Pt₂Ga₂Ge in P6₃/mmc; DFT-r2SCAN; crystallographic density Dx: 11.63 g/cm3; atomization energy per atom: 4.75 eV/atom; DOS at EF: 0.237 per eV per atom
NpSe₃ in P2₁/m; r2SCAN+rVV10; crystallographic density Dx: 7.26 g/cm3; decomposition energy (negative if stable): -9 meV/atom; atomization energy per atom: 4.49 eV/atom; DOS at EF: 0.10 per eV per atom
Li₆Zn₅O₈ in F222; DFT-r2SCAN; crystallographic density Dx: 4.27 g/cm3; decomposition energy (negative if stable): 93 meV/atom; atomization energy per atom: 3.80 eV/atom
NH₃Br in Cm; r2SCAN+D4; crystallographic density Dx: 1.85 g/cm3; decomposition energy (negative if stable): 195 meV/atom
Cs2PSe5 in P-1; r2SCAN+rVV10; crystallographic density Dx: 4.15 g/cm3; decomposition energy (negative if stable): 2 meV/atom; atomization energy per atom: 3.11 eV/atom
Sr₂NiPtO₆ in C2/m; DFT-r2SCAN; crystallographic density Dx: 7.20 g/cm3; decomposition energy (negative if stable): 110 meV/atom; atomization energy per atom: 4.82 eV/atom; DOS at EF: 0.42 per eV per atom
VRe₄N₃ in P6̄m2; DFT-r2SCAN; crystallographic density Dx: 16.26 g/cm3; decomposition energy (negative if stable): 10 meV/atom; atomization energy per atom: 6.55 eV/atom; DOS at EF: 0.29 per eV per atom
SnO in R3c; optB86b-vdW; crystallographic density Dx: 5.56 g/cm3; decomposition energy (negative if stable): 205 meV/atom [experiment: SnO (tetragonal, P4/nmm): density = 6.446 g/cm³]